Simulation summary

Formula & Symmetry & Method & Result \\
\hline
LiGe2Br5 & C2/m & r2SCAN+rVV10 & unit cell volume (Z = 2) 443.7 Å³; volume per atom 27.73 Å³ \\
SnCa$_{3}$Te$_{4}$ & I$\bar{4}$2m & DFT (r2SCAN) & cell volume (Z = 2) 714.8 Å³ \\
Cd$_{2}$Mg$_{2}$S$_{2}$TeSe & P4/mmm & PET-MAD-S 1.6 (machine-learned potential) & volume of the conventional unit cell (8 atoms) 177.1 Å³ \\
Al$_{2}$GaZnIr$_{2}$Ti$_{3}$ & Amm2 & GAM & unit-cell volume 273.7 Å³; number of atoms in the cell 18; volume per atom 15.21 Å³ \\
Gd3Lu2Pt2Pb & I-42m & DFT (r2SCAN) & cell volume 827.5 Å³; number of atoms in the cell 32 \\
RuCo$_{8}$Se$_{8}$ & Fm$\bar{3}$m & DFT (r2SCAN) & volume of the unit cell (68 atoms) 1137 Å³ \\
YReCo4 & F-43m & BEEF-vdW & cell volume V 336.9 Å³; number of formula units Z 4; volume per atom 14.04 Å³ \\
MnLi$_{8}$O$_{6}$ & R$\bar{3}$ & r2SCAN+U & unit cell volume (hexagonal axes, Z = 3) 356.8 Å³ \\